DFT results

hybrid DFT (HSE06) run on rock-salt SrO [Fm-3m] finished: unit-cell volume = 137.9 Å³, number of atoms in the cell = 8